Computed values

MS-B86bl gives intermetallic BaLa₂Ir (R3m, rhombohedral) a conventional cell volume (hexagonal axes, Z = 3) of 492.3 Å³ and a volume per atom of 41.03 Å³.
DFT-PBEsol predicts that K₂MnCl₄Br₂ (I4/mmm, tetragonal) has a volume of the conventional unit cell (Z = 2) of 470.1 Å³.
rigid-ion Morse (force field) predicts that BZO (BaZrO₃) (Imma, orthorhombic) has a cell volume V (Z = 4) of 295.5 Å³ and a volume per atom of 14.77 Å³.
PET-OMat-S (machine-learned potential) predicts that GeSiCSn (P3m1) has a volume of the conventional unit cell of 75.98 Å³ and a number of formula units Z of 1.
HSE06+D3 gives Ta₃TeI₄Br₃ (P3m1, trigonal) a cell volume V of 309.0 Å³ and a number of formula units Z of 1.
SevenNet-l3i5+D3(BJ) (machine-learned potential) gives rubidium hexaiodostannate(IV) (Rb₂SnI₆) (Fm-3m, cubic) a cell volume V of 1505 Å³ and a number of atoms in the cell of 36.
hybrid DFT (HSE06) predicts that Au2HgSnTe4 (I-42m) has a cell volume V (16 atoms) of 531.4 Å³ and a volume per atom of 33.21 Å³.
AM05 predicts that intermetallic SrPd (Cmcm, orthorhombic) has a cell volume of 212.5 Å³, a number of formula units Z of 4 and a volume per atom of 26.56 Å³.
optPBE-vdW gives TiCr2SiC4 (P3m1) a volume of the unit cell of 89.14 Å³ and a number of formula units Z of 1.
PET-OMat-S (machine-learned potential) gives Hf₃Al₃C₅ (hafnium aluminum carbide) (P6₃/mmc, hexagonal) a cell volume V of 263.9 Å³ and a number of atoms in the cell of 22.
hybrid DFT (HSE06) predicts that BaPtGe3 (I4mm) has a volume of the unit cell of 214.9 Å³ and a number of atoms in the cell of 10.
DFT-PBE gives ordered W₀.₈Mo₀.₂N (Amm2, orthorhombic) a volume of the conventional unit cell of 206.9 Å³ and a number of atoms in the cell of 20.
r²SCAN+U gives cadmium orthovanadate (Cd₃V₂O₈) (C2/m, monoclinic) a unit cell volume of 343.5 Å³ and a number of formula units Z of 2.
PBEsol, at 300 K with vibrations, on the crystal relaxed again in that gives KAl₃(SO₄)₂(OH)₆ (R-3m, rhombohedral) a volume of the unit cell (hexagonal axes) of 741.0 Å³, a number of formula units Z of 3 and a volume per atom of 9.500 Å³.
hybrid DFT (HSE06) predicts that sodium bisulfide (NaHS) (P2₁/m, monoclinic) has a volume of the unit cell (Z = 2) of 103.9 Å³ and a volume per atom of 17.31 Å³.
DFT (LDA) gives PbZn₃Se₃Te (R3m, rhombohedral) a cell volume V (hexagonal axes, Z = 3) of 631.1 Å³ and a volume per atom of 26.30 Å³.
r²SCANh gives K3B6O10Cl (R3m) a unit cell volume (hexagonal axes, 60 atoms) of 774.6 Å³ and a volume per atom of 12.91 Å³.
DFT-PBEsol gives V3AsP2 (Cmcm) a unit cell volume of 326.2 Å³ and a number of atoms in the cell of 24.
hybrid DFT (HSE06) gives CuSi₂P₃ (Cc, monoclinic) a volume of the unit cell of 430.6 Å³, a number of atoms in the cell of 24 and a volume per atom of 17.94 Å³.
DFT (r2SCAN) gives CaRu2P2 (Fmmm) a conventional cell volume of 322.9 Å³ and a number of formula units Z of 4.
r²SCAN+D3(BJ) gives intermetallic MgScCu₂ (Fm-3m, cubic) a cell volume of 249.3 Å³, a number of formula units Z of 4 and a volume per atom of 15.58 Å³.
TPSS predicts that BaH₂CdO₂Cl₂ (P3m1, trigonal) has a cell volume V (8 atoms) of 147.5 Å³.
DFT-PBE gives intermetallic TaW (Cmmm, orthorhombic) a volume of the conventional unit cell (Z = 2) of 68.09 Å³ and a volume per atom of 17.02 Å³.
DFT (r2SCAN) predicts that intermetallic La₅Ni₂Sn (Cmcm, orthorhombic) has a cell volume V of 934.1 Å³ and a number of formula units Z of 4.